Simulation summary

Task: estimate the SevenNet-l3i5 (machine-learned potential) result for tetragonal ZnMgLa2N (P4/mmm) (at 1.5 GPa) (remark: without LO-TO splitting).
Answer: highest phonon wavenumber at q = 0 (without LO–TO splitting) 442 cm⁻¹

Q: What does r2SCAN+U give for tetragonal WCrBa2O6 (I4/mmm) (at T = 300 K)?
A: The third-order force as a percentage of the second-order force for classical thermal displacements is 16, the percent of heat-carrying phonon scattering due to four-phonon processes is 11 and the Wigner coherence term as a percentage of total κ_L is 5.

Task: estimate the r2SCAN result for tetragonal Rh3FeMn2 (P4/mmm).
Answer: slope of ln(magnetic moment) vs. ln(volume) 0.29 and bulk modulus of elasticity 190 GPa

Q: What does r2SCAN+rVV10 give for Ba6NiPt2 (C2/m)?
A: The λ at the reflectance dip is 410 nm and the R_min at the reflectivity dip is 23 %.

Q: What does r2SCAN give for rhombohedral Cu3RhMg2 (R-3m) (remark: metallic, and in good metals electrons carry most of the heat)?
A: The ratio of bulk modulus to shear modulus is 2.49, the v_l is 5.30 km s⁻¹, the S-wave velocity V_S is 2.71 km s⁻¹, the average speed of sound is 3.04 km s⁻¹, the Debye temperature (Θ_D) is 371 K and the κ_L,min is 1.0 W/mK.

Task: estimate the HSE06 result for monoclinic silicon disulfide (P21/c).
Answer: calculated minimum direct band gap 4.28 eV

Q: What does r2SCAN give for trigonal Zn4B2S6O25 (P-3)?
A: The α_e is 2.80, the electron polaron binding energy is 185 meV, the e⁻ polaron eff. mass is 1.0 m0, the α_h is 10.5 and the effective LO phonon energy ħω_LO is 63 meV.

Task: estimate the r2SCAN result for BiInSbO6 (P42nm).
Answer: ε_1 at 633 nm 5.2 and imaginary part of the dielectric function at 633 nm 0.69

Q: What does PBEsol give for a (110) film of La2AgCu (about 8 Å thick, with Au for the outermost Ag)?
A: The average nearest-neighbor distance ⟨d_NN⟩ is 3.052 Å, the vertical height h between the lowest and highest atoms is 5.274 Å and the nearest-neighbour distance from a substitution site to the rest of the slab is 3.031 Å.

Q: What does HSE06 give for V_O in triclinic Nb3Sc11O24 (P1) (Wyckoff position 1a (0.47, 0.15, 0.01))?
A: The trap level E_t − E_v (2+/+) is 3.95 eV and the trap depth E_c − E_t (2+/+) is 0.85 eV.

Task: estimate the HSE06 result for a (001)-oriented monoclinic Y4N2Te2Se surface (C2/m) (Te termination above Y, from the bulk band edges).
Answer: conduction band minimum below the vacuum level 4.63 eV

Task: estimate the r2SCAN+rVV10 with HSE06 band edges result for Pm-3m CoGa(110) on Pbcm CaNb2O4(100) (remark: this method failed a lab check: a barrier's change between two metals on one substrate).
Answer: n-type Schottky barrier height 1.73 eV and p-type Schottky barrier height 0.36 eV

Q: What does r2SCAN+D3(BJ)-ATM give for monoclinic GaCuSeS (Cc)?
A: The CBM effective mass is 0.13 m0.

Task: estimate the r2SCAN result for cubic CuRhZrHf (F-43m).
Answer: unscreened free-electron (Drude) plasma energy 4.77 eV, lowest bulk plasmon energy 14.49 eV, localised surface plasmon Q factor (−ε_1/ε_2) for 633 nm light 0.37, solar absorptance of an opaque sample 38 %, light transmittance τ_v of a 10 nm layer 42 % and average interband dielectric loss factor ε″ over the 800–2500 nm band 47

Q: What does r2SCAN+rVV10 give for cubic elpasolite InKCs2Cl6?
A: The volume is 32.0 Å³ per atom.

Task: estimate the r2SCAN result for monoclinic Sc2YLaS4 (P2/m).
Answer: n(S 3p) per atom summed over filled states 4.7 and mean energy of the filled sulfur 3p states measured from the Fermi level -5.31 eV

Q: What does DD-RSH-CAM give for interstitial Co in β-Ga2O3 (C2/m) (remark: further charges may be stable)?
A: The zero-phonon line energy E_ZPL for capture of an electron by the defect with charge +3 is 3.53 eV, the E_rel (e⁻ capture at q = +3) is 1.21 eV, the mean phonon energy of the q → q − 1 electron-capture transition with q = +3 is 80 meV, the lower bound on the electron–phonon coupling strength (Huang–Rhys S) for electron capture at defect charge +3 is 15.1, the classical electron capture barrier for charge state +3 is 1.11 eV and the luminescence band maximum for radiative capture of an electron by the defect with charge +3 is 2.32 eV.

Task: estimate the PBEsol + spin-orbit coupling result for SrPt3Al2 (P6/mmm).
Answer: ρ (I ∥ a) at room temperature 35 micro-ohm cm and resistivity parallel to c at room temperature 5.8 micro-ohm cm

Q: What does PBEsol give for tetragonal TlLi2PO4 (I-42m) (-1.5% strain along the [100] axis, no transverse cell relaxation)?
A: The lowest q = 0 optical phonon frequency ν_opt (minus sign if imaginary) is 66.54 cm⁻¹.

Q: What does r2SCAN+SOC give for orthorhombic Mo2ZrHf3Si4 (Amm2)?
A: The volume is 16.7 Å³ per atom.

Task: estimate the r2SCAN+rVV10 result for monoclinic AuBaSbSe3 (P21/m).
Answer: absolute value of the nuclear quadrupole coupling constant of antimony 82.7 MHz and highest nuclear quadrupole resonance frequency of antimony 24.4 MHz

Task: estimate the r2SCAN result for Ti3NiAl2N (Fd-3m).
Answer: maximum phonon frequency 549 cm⁻¹, DOS-weighted average phonon frequency ω_av 301 cm⁻¹, Debye characteristic temperature from the first moment of the phonon spectrum 577 K, largest phonon band gap 43 cm⁻¹, zero-point energy correction 56.0 meV/atom and c_v at 298 K 0.536 J/(g K)

Q: What does r2SCAN+U give for orthorhombic PuNi2O6 (Pnnm)?
A: The ΔE_f is -1.66 eV per atom.

Task: estimate the r2SCAN result for La2Ti2O7 (P21) (remark: signs depend on the cell's orientation).
Answer: electronic term of the EO tensor element r22 -1.44 pm/V, electronic term of the EO tensor element r61 -0.64 pm/V, electronic term of the EO tensor element r12 -0.63 pm/V, electronic term of the EO tensor element r32 0.19 pm/V, electronic term of the EO tensor element r52 -0.01 pm/V and electronic term of the EO tensor element r63 -0.01 pm/V